Within PBEsol, ScFe4Au [F-43m] is found to have a conventional cell volume of 317.0 Å³ and a number of atoms in the cell of 24.

Within PBEsol, Ga2PAs [F-43m] is found to have a volume of the unit cell (64 atoms) of 1366 Å³.

Within r2SCAN, HfGeSe [P4/nmm] is found to have a unit cell volume of 112.9 Å³ and a number of formula units Z of 2.

Within r2SCAN, NaCdBr3 [R-3] is found to have a unit cell volume (hexagonal axes) of 876.1 Å³ and a number of formula units Z of 6.

Ba2Al2O5 [C2/m] was studied in r2SCAN, where its cell volume V (Z = 2) equals 293.2 Å³.

BiNi4O8 [R-3m] was studied in r2SCAN, where its unit cell volume (hexagonal axes, Z = 3) equals 475.4 Å³.

Within LDA, CsCl-type TmCd is found to have a unit cell volume (Z = 1) of 48.13 Å³.

Within rev-vdW-DF2, NbWHf2Te8 [Pmm2] is found to have a cell volume V of 335.7 Å³ and a number of atoms in the cell of 12.

Within rVV10, HfCo2Ag [P4/mmm] is found to have a conventional cell volume (4 atoms) of 58.67 Å³.

Hf2Ge [I4/mcm] was studied in r2SCAN, where its unit-cell volume equals 230.3 Å³, its number of atoms in the cell equals 12 and its volume per atom equals 19.19 Å³.

Within r2SCAN, NbWTiC3 [Amm2] is found to have a conventional cell volume of 131.2 Å³ and a number of atoms in the cell of 12.

RhNiCuZn [F-43m] was studied in PBEsol, where its unit cell volume equals 193.4 Å³ and its number of formula units Z equals 4.

Within MACE-MPA-0+D3(BJ) (machine-learned potential), Si3GeO8 [C2/m] is found to have a unit cell volume of 200.3 Å³, a number of atoms in the cell of 24 and a volume per atom of 8.345 Å³.

Within PBE, K3AuO [Pm-3m] is found to have a cell volume of 148.5 Å³ and a number of formula units Z of 1.

Th3Ni3As4 [I-43d] was studied in r²SCAN+rVV10, where its volume of the conventional unit cell equals 767.6 Å³ and its number of atoms in the cell equals 40.

Within r²SCAN+rVV10, Fe4GaSb [P3m1] is found to have a conventional cell volume (6 atoms) of 80.34 Å³.

ZrGeSi2O8 [P3m1] was studied in rigid-ion Morse (force field), where its unit-cell volume equals 257.2 Å³, its number of atoms in the cell equals 12 and its volume per atom equals 21.43 Å³.

niobium phosphide [I4_1md] was studied in AM05, where its unit-cell volume (8 atoms) equals 123.8 Å³ and its volume per atom equals 15.48 Å³.

LiCaN [P4_2/mmc] was studied in PET-MAD-S 1.6 (machine-learned potential), where its cell volume V equals 91.98 Å³, its number of formula units Z equals 2 and its volume per atom equals 15.33 Å³.

Ba2PtSbN [P4/mmm] was studied in r²SCAN+rVV10, where its volume of the unit cell (5 atoms) equals 136.8 Å³ and its volume per atom equals 27.37 Å³.

wurtzite zinc(II) sulfide [P6_3mc] was studied in PBEsol, where its unit cell volume equals 76.93 Å³, its number of formula units Z equals 2 and its volume per atom equals 19.23 Å³.

Within SevenNet-l3i5 (machine-learned potential), CuSbF6 [Fm-3m] is found to have a cell volume V (32 atoms) of 538.3 Å³.

Be2Si2P3As [C2] was studied in PET-OMat-S (machine-learned potential), where its volume of the conventional unit cell equals 279.0 Å³, its number of formula units Z equals 2 and its volume per atom equals 17.44 Å³.

Ag2Ga [P-62m] was studied in PBE, where its unit-cell volume equals 156.2 Å³, its number of atoms in the cell equals 9 and its volume per atom equals 17.35 Å³.